| formula | symmetry | method | result |
|---|---|---|---|
| TlCaCl$_3$ | Cmcm | r2SCAN+rVV10 | unit cell volume 551.6 Å³; number of atoms in the cell 20 |
| TiS$_2$ | P-3m1 | optB88-vdW | unit cell volume 57.88 Å³; number of formula units Z 1 |
| RbPb$_2$Cl$_5$ | P2$_1$/c | PBE0 | unit cell volume 944.6 Å³; number of formula units Z 4 |
| GeHf$_2$N$_4$ | P2$_1$/m | DFT-PBE | unit cell volume 207.7 Å³; number of formula units Z 2 |
| D024 TiPd$_3$ | P6$_3$/mmc | DFT-PBEsol | unit cell volume (Z = 4) 231.5 Å³ |
| BaS$_2$ | Cmmm | r2SCAN+D3(BJ) | unit cell volume (Z = 2) 173.7 Å³ |
| TaB$_6$ | P-3m1 | DFT (r2SCAN) | unit cell volume (Z = 5) 287.4 Å³ |
| FeCo$_2$PdB$_4$ | Pm | DFT-PBEsol | unit cell volume (Z = 1) 65.58 Å³ |
| Na$_5$Nd$_4$Si$_4$O$_{16}$F | I-4 | r2SCAN+rVV10 | unit cell volume (60 atoms) 771.0 Å³ |
| GaAl4P2As3 | I-4m2 | SG4 | unit cell volume 434.0 Å³; number of atoms in the cell 20 |
| NiIn$_4$Sn$_4$ | Cmmm | r2SCAN+rVV10 | unit cell volume (Z = 2) 442.4 Å³ |
| CoVSi$_2$ | Pmmm | PET-OMat-S (machine-learned potential) | unit cell volume (Z = 1) 47.30 Å³ |
| Al$_2$Se$_3$ | Imm2 | PET-OMAD-S (machine-learned potential) | unit cell volume 245.2 Å³; number of atoms in the cell 10 |
| C54 NbSi2 | Fddd | AM05 | unit cell volume 343.6 Å³; number of formula units Z 8; volume per atom 14.32 Å³ |
| La$_9$Pd$_5$Pt | P1 | DFT (r2SCAN) | unit cell volume (15 atoms) 421.8 Å³ |
| GeHf2O6 | C2 | MACE-MPA-0+D3(BJ) (machine-learned potential) | unit cell volume 304.4 Å³; number of formula units Z 2 |
| LaCu16Zn7AlGe7S32 | Cm | B3LYP | unit cell volume 2595 Å³; number of atoms in the cell 128 |
| Pd$_2$Ge | P4/nmm | HISS | unit cell volume (Z = 2) 91.45 Å³ |
| Sr$_2$ZnSeO$_6$ | Fm-3m | DFT-PBEsol | unit cell volume 460.0 Å³; number of formula units Z 4 |
| Ti$_3$Pt | Pm-3n | PET-OMat-S (machine-learned potential) | unit cell volume (Z = 2) 128.0 Å³ |
| Mg$_2$SbN$_3$ | Cc | hybrid DFT (HSE06) | unit cell volume (24 atoms) 321.1 Å³ |
| Rh$_2$AuGe | Fm-3m | PBEsol+SOC | unit cell volume (Z = 4) 233.5 Å³; volume per atom 14.59 Å³ |
| CsTiTe$_2$ | C2/c | DFT (r2SCAN) | unit cell volume (Z = 4) 685.0 Å³; volume per atom 42.81 Å³ |
| Sr$_2$LaRh | R3m | r2SCAN+SOC | unit cell volume (hexagonal axes, 12 atoms) 488.4 Å³ |